Calculated properties

* Y2SnI2 (P-3m1): r2SCAN+rVV10 volume of the unit cell 176.0 Å³, number of formula units Z 1
* ordered Al0.75Ga0.25Bi (P-43m, #215): PBE volume of the unit cell 267.5 Å³, number of atoms in the cell 8
* C12H14MnN4O14 (P-1, #2): BEEF-vdW unit cell volume 479.2 Å³, number of formula units Z 1
* B2 TiCo (Pm-3m): PET-OMat-S (machine-learned potential) conventional cell volume 26.52 Å³, number of formula units Z 1
* CsCaAs (P4/nmm): PBEsol volume of the conventional unit cell 214.0 Å³, number of formula units Z 2, volume per atom 35.67 Å³
* Ga3B5N5As3 (P3m1): r2SCAN+rVV10 volume of the conventional unit cell (16 atoms) 186.7 Å³
* α-PbO2-type SnO2: PBEsol volume of the conventional unit cell 143.6 Å³, number of formula units Z 4
* FePd3Al4 (P4/mmm): HSE06 cell volume V (Z = 1) 107.6 Å³
* BiLa2As (R-3m, #166): rMS-RPBEl cell volume V (hexagonal axes) 394.7 Å³, number of formula units Z 3, volume per atom 32.89 Å³
* Ni4MoP (C2/m, #12): r2SCAN cell volume (Z = 4) 273.1 Å³
* Ga2ZnSc3 (P4/mmm, #123): PET-OMAD-S (machine-learned potential) volume of the conventional unit cell (6 atoms) 108.3 Å³, volume per atom 18.05 Å³
* Au7Ag3 (C2/m, #12): r2SCAN unit-cell volume 348.6 Å³, number of formula units Z 2